Simulation summary

HSE06 predicts that cubic Y$_3$FeSb [Pm-3m, no. 221] has an average volume per atom of 26.1 Å^3/atom.

PET-OMat-S (machine-learned potential) gives orthorhombic Au$_2$CdGeS$_4$ [Pmn2$_1$, no. 31] (+0.8% equibiaxial strain in (100)) an average volume per atom of 25.5 Å^3/atom.

PET-OMAD-S (machine-learned potential) gives Li3Ag3Au5 [Cm] an average volume per atom of 15.9 Å^3/atom.

HSE06 predicts that tetragonal BaCa$_2$Ag [P4/mmm, no. 123] has an average volume per atom of 39.7 Å^3/atom.

r²SCAN gives monoclinic Hg$_4$SSe$_3$ [Cm, no. 8] an average volume per atom of 28.6 Å^3/atom.

r²SCAN predicts that CaPd3In6 [P21/m] has an average volume per atom of 21.8 Å^3/atom.

r2SCAN+rVV10 gives a random alloy of CuAlTe0.5S1.5 [I-42d] an average volume per atom of 20.1 Å^3/atom.

SevenNet-l3i5 (machine-learned potential) gives cubic MoMnIrGe [F-43m, no. 216] (-2% [001] uniaxial strain) an average volume per atom of 14.1 Å^3/atom.

r²SCAN predicts that BaCaIn2Sn2 [P-3m1, trigonal] has an average volume per atom of 32.4 Å^3/atom.

EAM (force field) gives tetragonal Ti$_2$W [I4/mmm, no. 139] an average volume per atom of 17.0 Å^3/atom.

r²SCAN gives monoclinic WTiSn$_2$Se$_8$ [C2/m, no. 12] (+0.5% equibiaxial strain in (001)) an average volume per atom of 25.9 Å^3/atom.

WC predicts that hexagonal lithium borocarbide [P6$_3$/mmc, no. 194] has an average volume per atom of 7.6 Å^3/atom.

r2SCAN+rVV10 gives trigonal GdYMn$_2$Cl$_2$ [P3m1, no. 156] an average volume per atom of 23.5 Å^3/atom.

vdW-DF3-opt2 gives rhombohedral PdPt$_2$Te$_3$Se$_3$ [R3, no. 146] an average volume per atom of 22.5 Å^3/atom.

r²SCAN predicts that trigonal CaLaPd$_2$Cu$_2$ [P-3m1, no. 164] has an average volume per atom of 20.9 Å^3/atom.

r2SCAN+rVV10 predicts that hexagonal Pr$_5$CuBi$_3$ [P6$_3$/mcm, no. 193] has an average volume per atom of 29.6 Å^3/atom.